Computed values

Within r²SCAN, cesium zinc trifluoride (space group P6<sub>3</sub>/mmc) is found to have an energy above hull of 18 meV/atom, a cohesive energy of 3.73 eV/atom and a density of 4.73 g/cm³.

CaCuTi(PO4)3 (space group R3c) was studied in r²SCAN, where its gap slope with pressure equals 33.2 meV/GPa, its calculated gap slope with log volume equals -4.39 eV, its calculated least direct gap slope with log volume equals -4.51 eV, its log moment slope with log volume equals -0.30 and its hydrostatic bulk modulus equals 132 GPa.

Within r²SCAN, a self-trapped hole in LaTaO4 (space group Cmc21) (remark: The perfect crystal gains by a distortion that a defect or a carrier set off in another calculation, so it is probably unstable at 0 K, and these numbers are for the undistorted form) is found to have a trapping energy of 0.67 eV, a level above valence band of 2.09 eV, a distortion energy of 1.42 eV and a hopping barrier of 0.14 eV.

Within r²SCAN, LaRuIrSi2 (space group I-4m2) is found to have a shear modulus of 96 GPa and a Young's modulus of 236 GPa.

Fe3Al2Si3 (space group P-1) was studied in r²SCAN, where its formation energy equals -0.3 eV per atom.

La on Ca's site in Sr2CaWO6 (space group I4/m) (in the growth that favours it most) was studied in r²SCAN with HSE06 band edges (remark: further charges may be stable; The perfect crystal gains by a distortion that a defect or a carrier set off in another calculation, so it is probably unstable at 0 K, and these numbers are for the undistorted form), where its formation energy with Fermi level in mid gap equals -0.53 eV.

Within r²SCAN, the 119Sn Mössbauer spectrum of Sr2Pd6SnAs (space group R-3m) is found to have an isomer shift against CaSnO3 or SnO2 (Sn) of 1.57 mm/s, a quadrupole splitting (Sn) of 2.12 mm/s, a field gradient Vzz (Sn) of -25.6 ×10²¹ V/m² and a field gradient's asymmetry (Sn) of 0.00.

Within MACE-MPA-0 (machine-learned potential), zinc pyroarsenate (space group C2/c) is found to have a volume of 13 Å³ per atom.

Within HSE06, Fe<sub>Co</sub> in CoSi<sub>2</sub>TaZr (space group I-4m2) (1 in 5) (remark: doubtful: it includes the strain energy of another functional's geometry) is found to have a substitution energy of 0.2 eV.

C<sub>3</sub>Mo<sub>2</sub>Ta<sub>2</sub> (space group R3m) was studied in r²SCAN, where its density equals 11.93 g/cm³, its mean distance to the nearest neighbour equals 2.167 Å, its lattice constant a equals 3.064 Å, its lattice constant c equals 30.28 Å and its mean distance from the Mo site to its first shell of neighbours equals 2.176 Å.

Al<sub>2</sub>GaIn<sub>2</sub>Sb<sub>5</sub> (space group R3m) (at 0.5 GPa) was studied in r²SCAN, where its lowest optical phonon at the zone centre (negative if imaginary) equals 29.13 cm⁻¹.

Experiment gives CaCl2 (Pnnm) a band gap of 10.5 eV (single crystal, XPS and quantum yield). hydrophilite (calcium chloride) was studied in HSE06, where its calculated least direct gap equals 7.06 eV and its calculated band gap with spin-orbit coupling equals 7.03 eV.